First-principles data

[r2SCAN] vanadium molybdenum silicide (V3Mo3Si2) in R32: conventional cell volume (hexagonal axes) = 326.6 Å³, number of atoms in the cell = 24
[r2SCAN] MoNi3Ge4 in Pm: conventional cell volume (Z = 1) = 113.4 Å³, volume per atom = 14.18 Å³
[r2SCAN] USc2Zr2Pt5 intermetallic in Cmcm: conventional cell volume = 786.8 Å³, number of atoms in the cell = 40
[PBEsol] sodium beryllium antimonide (NaBeSb) in P4/nmm: conventional cell volume (6 atoms) = 126.5 Å³, volume per atom = 21.08 Å³
[r2SCAN] CaIn2Ge2 in P-3m1: conventional cell volume (5 atoms) = 125.3 Å³
[r2SCAN+rVV10] CaBi2O2F in P-3m1: conventional cell volume (12 atoms) = 234.6 Å³
[r2SCAN] barium titanium oxide (Ba2Ti6O13) in C2/m: conventional cell volume = 533.8 Å³, number of atoms in the cell = 42
[PBEsol] La2O2Se in P-3m1: conventional cell volume = 100.6 Å³, number of atoms in the cell = 5
[r2SCAN] Sc2TiCo2 intermetallic in C2/c: conventional cell volume = 329.8 Å³, number of formula units Z = 4
[PBEsol] Zn7S5Te2 in R3m: conventional cell volume (hexagonal axes, 42 atoms) = 905.1 Å³, volume per atom = 21.55 Å³
[PBE+D3(BJ)] GaB5N4Sb2 in Amm2: conventional cell volume (24 atoms) = 303.3 Å³
[LDA] ordered Ge0.5Sn0.5C in P-6m2: conventional cell volume (4 atoms) = 64.98 Å³, volume per atom = 16.24 Å³